Computed values

[r²SCAN] monoclinic Nb32Ge15C [Cm]: unit-cell volume (96 atoms) = 1620 Å³, volume per atom = 16.88 Å³
[r²SCAN] tetragonal IrTaHf2 [P4/mmm]: unit-cell volume = 74.20 Å³, number of formula units Z = 1
[r²SCAN] monoclinic Al5Ti18Sb6N9 [Cm]: unit-cell volume (Z = 2) = 1148 Å³
[PET-OMat-S (machine-learned potential)] rhombohedral NiBa3O4 [R-3c]: unit-cell volume (hexagonal axes) = 922.3 Å³, number of formula units Z = 6, volume per atom = 19.22 Å³
[r²SCAN+U] cubic TcNiBa2O6 [Fm-3m]: unit-cell volume = 519.2 Å³, number of atoms in the cell = 40
[HSE06] orthorhombic AgLiTl2IBrCl2 [Pmm2]: unit-cell volume = 247.0 Å³, number of formula units Z = 1
[PBEsol] trigonal Ag2NaTlSe2 [P-3m1]: unit-cell volume (Z = 1) = 140.5 Å³
[PBE] rhombohedral TiZrGe [R3m]: unit-cell volume (hexagonal axes, Z = 3) = 184.7 Å³
[PBE0] cubic CrMn3O6 [Ia-3]: unit-cell volume = 820.8 Å³, number of formula units Z = 8, volume per atom = 10.26 Å³
[r²SCAN] ZnNiSb [F-43m]: unit-cell volume = 203.5 Å³, number of atoms in the cell = 12
[PBEsol] rhombohedral CuAl [R-3m]: unit-cell volume (hexagonal axes) = 80.43 Å³, number of formula units Z = 3
[r²SCAN] monoclinic Co2Pt2GeSi3 [Pm]: unit-cell volume (8 atoms) = 108.1 Å³
[MACE-MPA-0 (machine-learned potential)] tetragonal Pb4CdS5 [I4/mmm]: unit-cell volume (20 atoms) = 525.6 Å³
[r²SCAN] hexagonal AsSeF [P63mc]: unit-cell volume (6 atoms) = 118.4 Å³
[r²SCAN+rVV10] tetragonal TiCaSrO4 [P4/nmm]: unit-cell volume (14 atoms) = 180.2 Å³
[r²SCAN] orthorhombic PdCoSi2 [Pmc21]: unit-cell volume = 104.2 Å³, number of atoms in the cell = 8
[r²SCAN] tetragonal Ti2Sb [I4/mmm]: unit-cell volume (12 atoms) = 226.8 Å³
[r²SCAN] orthorhombic Pb2SbAsO4I2 [Amm2]: unit-cell volume (Z = 2) = 433.2 Å³, volume per atom = 21.66 Å³
[r²SCAN] cubic InMgSb [F-43m]: unit-cell volume (Z = 4) = 335.0 Å³
[HSE06] Sc3Hf [Pmmn]: unit-cell volume = 194.2 Å³, number of atoms in the cell = 8
[PBEsol] monoclinic Al2Na2STeSe2 [C2]: unit-cell volume = 422.6 Å³, number of formula units Z = 2, volume per atom = 26.41 Å³
[r²SCAN] Ti2NiOsSb2 [I-42d]: unit-cell volume = 439.7 Å³, number of formula units Z = 4
[PBEsol] NiTi2S4 [Fd-3m]: unit-cell volume (Z = 8) = 928.5 Å³
[r²SCAN] hexagonal FeCo [P-6m2]: unit-cell volume (2 atoms) = 20.02 Å³, volume per atom = 10.01 Å³